BaZnIn (C2/m, #12) | BEEF-vdW | volume of the unit cell (12 atoms): 374.8 Å³
Sn₃MgO₄ (Amm2, #38) | PBE+D3(BJ) | volume of the unit cell (16 atoms): 276.9 Å³
barium peroxide (I4₁/amd, #141) | DFT (PBE) | volume of the unit cell (Z = 4): 304.6 Å³
Suzuki phase Li₆MgBr₈ | r2SCAN+rVV10 | volume of the unit cell (60 atoms): 1290 Å³ | volume per atom: 21.50 Å³